luzonite-type InGa3P4 (P-43m), interstitial P | r²SCAN with HSE06 band edges | 0–0 transition energy for hole capture starting from charge state -1 1.36 eV | lattice reorganization energy λ (h⁺ capture, initial q = -1) 0.24 eV | luminescence band maximum for radiative capture of a hole by the defect with charge -1 1.11 eV | full width at half maximum of the emission band at 300 K for hole capture at charge -1 0.28 eV
RbYS₂ (#166), Cr_Y center | r²SCAN+rVV10 with HSE06 band edges (remark: further charges may be stable) | 0–0 transition energy for hole capture starting from charge state -1 2.60 eV | lattice reorganization energy λ (h⁺ capture, initial q = -1) 0.70 eV | average phonon energy ⟨ħω⟩ for hole trapping at a defect of charge -1 26 meV | lower bound on the HR factor for hole capture at charge -1 27.4 | classical barrier for nonradiative hole capture in charge state -1 1.28 eV | luminescence band maximum for radiative capture of a hole by the defect with charge -1 1.90 eV
AgInW₂O₈ (silver indium tungstate) (#13), In_W center | r²SCAN with HSE06 band edges (remark: further charges may be stable) | ZPL (e⁻ capture at q = -1) 2.18 eV | reorganisation energy λ for electron capture by a centre of charge -1 0.33 eV | average vibrational quantum for electron capture by a centre of charge -1 62 meV | lower bound on the HR factor for electron capture at charge -1 5.3 | classical barrier for nonradiative electron capture in the -1 charge state 2.62 eV | peak emission energy Eem for electron capture at charge -1 (if radiative) 1.85 eV
CdSb-type zinc monoantimonide, N_Sb center | r²SCAN with HSE06 band edges | 0–0 transition energy for hole capture starting from charge state -1 0.36 eV | lattice reorganization energy λ (h⁺ capture, initial q = -1) 0.11 eV | average phonon energy ⟨ħω⟩ for hole trapping at a defect of charge -1 17 meV | lower bound on the HR factor for hole capture at charge -1 6.3 | classical barrier for nonradiative hole capture in charge state -1 0.16 eV | luminescence band maximum for radiative capture of a hole by the defect with charge -1 0.26 eV